First-principles data

Calculations on tetragonal Mn-Fe-Pt compound MnFePt₆ [P4/mmm] with optB86b-vdW yield a magnetic moment per formula unit of 8.70 μB. Calculations on orthorhombic Ga₂Ge₂S₇ [Cmc2₁] with DFT (r2SCAN) yield a magnetic moment per formula unit of 0.00 μB. Calculations on tetragonal beryllium arsenide (Be₃As₂) [P4₂/nmc] with DFT (r2SCAN) yield a magnetic moment per formula unit of 0.00 μB. Calculations on Cu2AlBSe4 [I-4] with hybrid DFT (HSE06) yield a magnetic moment per formula unit of 0.00 μB. Calculations on Li2WO4·H2O [P1] with DFT (r2SCAN) yield a magnetic moment per formula unit of 0.00 μB. Calculations on orthorhombic calcium mercury oxide (Ca₅Hg₆O₁₁) [Cmcm] with r2SCAN0 yield a magnetic moment per formula unit of 0.00 μB. With DFT (r2SCAN), we obtain for RbCuO2 [Cmcm] a magnetic moment per formula unit of 0.00 μB. With r2SCAN+rVV10, we obtain for cubic francium uranium selenide (FrUSe₃) [Pm3̄m] a magnetic moment per formula unit of 0.00 μB. Calculations on Fe2P2O7 [P-1] with r2SCAN+U yield a magnetic moment per formula unit of 0.00 μB. With r2SCAN+rVV10, we obtain for tetragonal potassium thallium indium telluride (KTl₃In₄Te₈) [P422] a magnetic moment per formula unit of 0.00 μB. Calculations on triclinic MnCr₂V₃(PO₄)₆ [P1] with r2SCAN+U yield a magnetic moment per formula unit of 0.00 μB. With r2SCAN+U, we obtain for Li3MnO4 [Pmn21] (remark: the magnetic order is undecided) a magnetic moment per formula unit of 2.0 μB.